Simulation summary

- SnMgNa2 (P63/mmc): r²SCAN electron eff. mass (ab plane) 0.24 m_0, electron effective mass along the c axis 0.35 m_0
- LaPrCu2O2S2 (P4mm): r²SCAN electron eff. mass (ab plane) 0.44 m_0, electron effective mass along the c axis 3.3 m_0
- AgRaBr3 (C2/m): r2SCAN+rVV10 electron effective mass at 19° from [10−1] 0.29 m_0, electron effective mass along b 0.34 m_0, electron effective mass at 32° from [101] 0.35 m_0
- KUO2S (P4mm): r²SCAN electron eff. mass (ab plane) 8.0 m_0, electron effective mass along the c axis 3.7 m_0
- AcCeTl2S4 (P2/m): r2SCAN+rVV10 electron effective mass along b 4.7 m_0, electron effective mass at 7° from the normal to the bc plane 8.0 m_0, effective mass m_n* for electrons 7° away from the c axis 12 m_0
- C16H17N (P21): r2SCAN+rVV10 effective mass m_n* for electrons 4° away from the a axis 2.1 m_0, electron effective mass along b 2.4 m_0, electron effective mass along a direction 4° from the reciprocal axis c* 5.8 m_0
- C6H14ClNO (P21): r2SCAN+rVV10 electron effective mass at 7° from [10−1] 0.88 m_0, electron effective mass along b 1.4 m_0, electron effective mass at 23° from [101] 1.8 m_0
- MgK2Br2Cl2 (I4/mmm): r2SCAN+rVV10 electron eff. mass (ab plane) 0.37 m_0, electron effective mass along the c axis 0.40 m_0
- Na2Mn(SO4)2 (C2/c): r2SCAN+U electron effective mass at 6° from the normal to the bc plane 0.54 m_0, effective mass m_n* for electrons 6° away from the c axis 0.60 m_0, electron effective mass along b 0.61 m_0
- Rb2AlH2F3 (Cmmm): r²SCAN effective electron mass in the a direction 1.0 m_0, electron effective mass along the c axis 1.5 m_0, electron effective mass along b 2.5 m_0
- Tl3RuBr7 (P1): r2SCAN+rVV10 electron effective mass at 8° from the b axis 1.0 m_0, electron effective mass at 17° from the normal to the bc plane 2.2 m_0
- SrAg2V4O12 (P4/nbm): r²SCAN electron eff. mass (ab plane) 14 m_0, electron effective mass along the c axis 7.8 m_0
- BiRb6Sb (P-6m2): r2SCAN+rVV10 electron eff. mass (ab plane) 0.16 m_0, electron effective mass along the c axis 0.11 m_0
- CuHgSeCl (Pbam): r²SCAN electron effective mass along b 0.31 m_0, effective electron mass in the a direction 0.35 m_0, electron effective mass along the c axis 0.46 m_0
- CaGeCl4 (C2): r2SCAN+rVV10 electron effective mass along b 0.41 m_0, effective mass m_n* for electrons 16° away from the c axis 1.2 m_0, electron effective mass at 16° from the normal to the bc plane 4.0 m_0
- MnN2H6I2 (C2/m): r2SCAN+U+rVV10 electron effective mass along a direction 4° from the reciprocal axis c* 0.88 m_0, electron effective mass along b 2.1 m_0, effective mass m_n* for electrons 4° away from the a axis 3.2 m_0